RPA@PBEsol gives Co2AgNi (P4/mmm) (remark: doubtful: it includes the strain energy of another functional's geometry) a heat of formation of 0.28 eV per atom.

r2SCAN predicts that the 237Np Mössbauer spectrum of NpCd11 (Pm-3m, #221) has a Np isomer shift relative to NpAl2 of 30 mm/s.

r2SCAN+rVV10 shifted to the HSE06 gap predicts that C21H16NOP (P-1, #2) has a principal index of refraction at λ = 589 nm with vibration direction 54° from c of 1.81, a n(589 nm) at 36° from the a axis of 1.89 and a real part of the refractive index at 589 nm with the electric field 46° off the b axis of 2.14.

the study of a defect (r2SCAN, against HSE06's band edges) gives Mg_i in hexagonal La2O3 (P-3m1, #164) a formation energy of the defect with the Fermi level at mid-gap, under growth conditions that favour it of 0.43 eV and a midgap interstitial formation energy E_form relative to the elemental phase of 0.36 eV.

r2SCAN+rVV10 predicts that Cs4LaI7 (C2/m, #12) has a DOS-weighted average of E − E_VBM over occupied I 5p states of -1.13 eV.

r2SCAN predicts that Na3Sb3O6(AsO4)2 (P21/c, #14) has an elastic stiffness constant C11 of 191 GPa, an elastic stiffness constant C12 of 19.7 GPa, an elastic stiffness constant C13 of 51.5 GPa, an elastic stiffness constant C22 of 226 GPa, an elastic stiffness constant C23 of 65.5 GPa and an elastic stiffness constant C33 of 172 GPa.

r2SCAN gives Ba3In2Sn9 (Immm, #71) (remark: elastically unstable) a density ρ of 6.35 g cm⁻³.

r2SCAN predicts that BaMg2Ge2 (P4/nmm) has a Mg–Ge nearest-neighbor distance of 2.69 Å and a Ba–Mg nearest-neighbor distance of 3.56 Å.